DFT results

DFT-PBEsol gives WPd2Pt [I4/mmm] (+1.5% biaxial strain in the (001) plane) a density of states within about 0.2 eV of the Fermi energy of 0.641 states/eV per atom, a Fermi velocity averaged over the Fermi surface of 4.325 10⁵ m/s, a strain energy of 8.136 meV per atom and a mean in-plane stress (negative in compression) of 5.599 GPa. DFT-r2SCAN predicts that Sc2Mg2PtCuZn2 [P-4m2, No. 115] has an unscreened Drude plasma energy of 5.20 eV, a lowest of the three principal unscreened plasma energies of 5.13 eV, a lowest plasmon energy of 12.99 eV, a Q_LSP (−ε′/ε″) at 633 nm of 0.76, a total solar absorptance of an opaque surface of 35 % and a daylight transmission at 10 nm thickness of 47 %. DFT-r2SCAN predicts that calcium palladium zinc germanide (Ca2PdZn3Ge4) [P-4m2, No. 115] has a wavelength at the reflectance minimum of 480 nm and a reflectivity at the dip wavelength of 47 %. DFT-HSE06 gives a nearest-neighbor B(Si)–Si(N) pair in β-Si3N4 [P6_3/m, No. 176] (remark: B_Si–Si_N(0) can rearrange into a lower defect; B_Si–Si_N can rearrange into a lower defect) a net spin moment at charge 0 of 0 Bohr magnetons. r2SCAN with HSE06 band edges gives interstitial Li in Li2PtH6 [Fm-3m] (in equilibrium with the phases into which the crystal would decompose) a defect formation energy ΔH_D,q (q = +1, E_F = E_V) of -2.55 eV and a defect formation energy ΔH_D,q (q = 0, E_F = E_V) of 1.31 eV. DFT-PBEsol predicts that Lu2O2S [P-3m1] (remark: without LO-TO splitting) has a maximum zone-center phonon frequency (no LO-TO splitting) of 479 cm⁻¹. r2SCAN+rVV10 predicts that Pnma Ru4Si3(001) on I4/m Ga2Te5(101) (remark: this method failed a lab check: work of separation) has a work of interfacial separation of 1.94 J/m2. DFT-r2SCAN gives KY(SeO4)2 [C2/m, No. 12] an energy above the convex hull of 16 meV per atom, an energy of cohesion of 4.42 eV per atom and a theoretical density of 3.29 g/cm^3.